DFT results

## GeS2 in Pa-3, cubic
PET-MAD-S 1.6 (machine-learned potential) results
unit cell volume: 216.1 Å³
number of atoms in the cell: 12
volume per atom: 18.01 Å³

## Mg2Se4Sn in Cmmm, orthorhombic
r2SCAN+rVV10 results
unit cell volume (14 atoms): 326.2 Å³
volume per atom: 23.30 Å³

## Ir2MnSe4 in Fd-3m, cubic
r2SCAN+rVV10 results
unit cell volume (Z = 8): 1164 Å³

## PS2ScSe2 in C2, monoclinic
PET-OMat-S+D3(BJ) (machine-learned potential) results
unit cell volume: 281.8 Å³
number of formula units Z: 2

## MnWO4 in P2/c
r2SCAN+U results
unit cell volume: 139.2 Å³
number of atoms in the cell: 12

## CrLiS2 in I41/amd, tetragonal
r2SCAN+rVV10 results
unit cell volume (Z = 4): 246.4 Å³

## FeGeRuTi in F-43m, cubic
HISS results
unit cell volume: 202.2 Å³
number of atoms in the cell: 16

## ZnGeTeO6 in P312
DFT (PBE) results
unit cell volume: 101.7 Å³
number of formula units Z: 1
volume per atom: 11.30 Å³

## NiPt2Ti in I4/mmm, tetragonal
r2SCAN meta-GGA results
unit cell volume: 111.7 Å³
number of formula units Z: 2

## Hf2NbO6 in P-3m1
DFT (PBEsol) results
unit cell volume (Z = 1): 94.51 Å³
volume per atom: 10.50 Å³

## Hf2SiN4 in Fd-3m
DFT (PBEsol) results
unit cell volume (Z = 8): 637.7 Å³
volume per atom: 11.39 Å³

## Li5Na in P-62m, hexagonal
r2SCAN meta-GGA results
unit cell volume: 143.5 Å³
number of atoms in the cell: 6

## ilmenite-type AsLiO3
r2SCAN meta-GGA results
unit cell volume (hexagonal axes, Z = 6): 284.8 Å³
volume per atom: 9.494 Å³

## BMg3N3 in P4/mmm, tetragonal
vdW-DF-cx results
unit cell volume: 75.15 Å³
number of formula units Z: 1

## MgSiN2 in P3m1
PBE+D3 results
unit cell volume (Z = 1): 44.13 Å³

## Au in Fm-3m, cubic
r2SCAN meta-GGA results
unit cell volume: 70.11 Å³
number of atoms in the cell: 4
volume per atom: 17.53 Å³

## AlFe3Mn4 in Fmmm, orthorhombic
r2SCAN meta-GGA results
unit cell volume (Z = 4): 401.6 Å³

## Np3O8 in Pm, monoclinic
r2SCAN meta-GGA results
unit cell volume: 165.0 Å³
number of atoms in the cell: 11

## FeIr3Pd3 in Cm, monoclinic
PET-OMat-S (machine-learned potential) results
remark: not the ground state
unit cell volume (14 atoms): 202.7 Å³

## vacancy-ordered double perovskite Cs2WCl6 in Fm-3m
r2SCAN+U+rVV10 results
unit cell volume (36 atoms): 1063 Å³
volume per atom: 29.53 Å³

## GePd3Si2Ti3 in P-6, hexagonal
mBEEF results
unit cell volume (9 atoms): 132.7 Å³
volume per atom: 14.75 Å³

## Cu2LaS4Y in P-3m1, trigonal
DFT (PBEsol) results
unit cell volume (8 atoms): 214.3 Å³
volume per atom: 26.79 Å³

## Hf3Ta2AlC2 in Cm
r2SCAN meta-GGA results
unit cell volume (16 atoms): 257.7 Å³
volume per atom: 16.11 Å³

## C6H6INO in P21, monoclinic
r2SCAN+D3(BJ) results
unit cell volume: 342.1 Å³
number of atoms in the cell: 30

## Ge2SSe in R-3m
MACE-MPA-0 (machine-learned potential) results
unit cell volume (hexagonal axes): 257.3 Å³
number of formula units Z: 3
volume per atom: 21.44 Å³

## H2Na2Ni3O10P2 in C2/m, monoclinic
r2SCAN+U results
unit cell volume (Z = 2): 387.6 Å³

## cubic perovskite O3PbSn in Pm-3m, cubic
revTPSS results
unit cell volume: 69.06 Å³
number of formula units Z: 1

## Br4CMg4 in I4/mmm, tetragonal
DFT (PBE) results
unit cell volume (Z = 2): 364.8 Å³

## Cl12FeRb4Sb in P4/mmm, tetragonal
r2SCAN+U+rVV10 results
unit cell volume (18 atoms): 490.9 Å³

## Ga9Ir2Np3 in Immm, orthorhombic
r2SCAN meta-GGA results
unit cell volume (28 atoms): 508.2 Å³

## TlBiTe2 in R-3m
DFT (PBEsol) results
unit cell volume (hexagonal axes): 405.1 Å³
number of atoms in the cell: 12
volume per atom: 33.76 Å³

## As3CuNi4Y2 in P-4m2, tetragonal
r2SCAN meta-GGA results
unit cell volume: 153.6 Å³
number of formula units Z: 1
volume per atom: 15.36 Å³